Simulation summary

At the r2SCAN level, Sn$_2$Mg$_2$Sc in Cmcm shows an interband ε2 (0.5 eV) of 90, an interband ε2 (0.75 eV) of 55, an interband ε2 (1 eV) of 42, an interband ε2 (1.25 eV) of 37, an interband ε2 (1.5 eV) of 35 and an interband ε2 (2 eV) of 31.
At the r2SCAN level, PtPdMg$_2$ in Fm$\bar{3}$m shows an interband ε2 (3 eV) of 8.5 and an interband ε2 (5 eV) of 4.4.